Computed values

With PET-OMat-S (machine-learned potential), we obtain for Ni₂MnCu (space group No. 15) (remark: not the ground state) a conventional cell volume of 186.1 Å³ and a number of formula units Z of 4.

With MACE-MPA-0 (machine-learned potential), we obtain for CaLaCoCu (space group No. 38) a cell volume of 184.9 Å³ and a number of atoms in the cell of 8.

Calculations on ZnPbBr₄ (space group No. 10) with LDA yield a unit cell volume of 161.2 Å³ and a number of formula units Z of 1.

With GGA-PBEsol, we obtain for Ga₂Al₃P₂Sb₃ (space group No. 8) a volume of the conventional unit cell of 505.6 Å³ and a number of atoms in the cell of 20.